Calculations on RbRu(NH3)6(ClO4)2Cl2 (space group R-3) with r2SCAN+rVV10 yield an energy separation to the next valence band of the same spin of 0.00 eV and an energy separation between the spin-up and spin-down valence-band maxima of 0.46 eV.
With r2SCAN+rVV10 shifted to the HSE06 gap, we obtain for Hg2AsCl (space group Pmma) a refractive index for 589 nm light polarised parallel to the a-axis of 2.76, a refractive index along the b axis at 589 nm of 4.50 and a refractive index at 589 nm for light polarized along c of 3.06.
Calculations on CaTi2O4 (space group Cmcm) with r2SCAN+U yield a bulk modulus K of 176 GPa.
With r²SCAN, we obtain for RbAuS (space group Cmcm) a ΔHf of -0.89 eV/atom.